Ba$_2$Rh in P-3m1, in the Ba$_2$Au lattice | GGA-PBEsol | basal-plane resistivity scaling figure of merit (ρ$_{0λ}$): 26.95 10⁻¹⁶ Ω m² | c-axis resistivity–mean free path product: 28.20 10⁻¹⁶ Ω m²
BaMgPt2Si in I-4m2 | GGA-PBEsol | basal-plane resistivity scaling figure of merit (ρ$_{0λ}$): 10.54 10⁻¹⁶ Ω m² | c-axis resistivity–mean free path product: 26.01 10⁻¹⁶ Ω m² | isotropic Poisson ratio (VRH): 0.388 | speed of sound (longitudinal, polycrystalline): 3.576 km s⁻¹ | isotropic aggregate V$_S$: 1.531 km s⁻¹ | Debye temperature Θ$_D$ from the average sound velocity: 188.1 K
CaN$_2$ in I4/mmm | vdW-DF-C09 | basal-plane resistivity scaling figure of merit (ρ$_{0λ}$): 13.38 10⁻¹⁶ Ω m² | c-axis resistivity–mean free path product: 6.265 10⁻¹⁶ Ω m²
NbTiC$_2$ in P4/mmm | GGA-PBEsol | basal-plane resistivity scaling figure of merit (ρ$_{0λ}$): 9.591 10⁻¹⁶ Ω m² | c-axis resistivity–mean free path product: 9.379 10⁻¹⁶ Ω m²
Li$_2$Cu in I4/mmm, in the Ag$_2$Cu lattice | r2SCAN meta-GGA | basal-plane resistivity scaling figure of merit (ρ$_{0λ}$): 8.682 10⁻¹⁶ Ω m² | c-axis resistivity–mean free path product: 12.64 10⁻¹⁶ Ω m²
Mo$_3$In in P4/mmm, in the Ta$_3$In lattice | GGA-PBEsol | basal-plane resistivity scaling figure of merit (ρ$_{0λ}$): 13.78 10⁻¹⁶ Ω m² | c-axis resistivity–mean free path product: 27.07 10⁻¹⁶ Ω m²
CaRuCuSi$_2$ in I-4m2 | GGA-PBEsol | basal-plane resistivity scaling figure of merit (ρ$_{0λ}$): 11.65 10⁻¹⁶ Ω m² | c-axis resistivity–mean free path product: 18.19 10⁻¹⁶ Ω m² | isotropic Poisson ratio (VRH): 0.280 | speed of sound (longitudinal, polycrystalline): 6.095 km s⁻¹ | isotropic aggregate V$_S$: 3.367 km s⁻¹ | Debye temperature Θ$_D$ from the average sound velocity: 443.1 K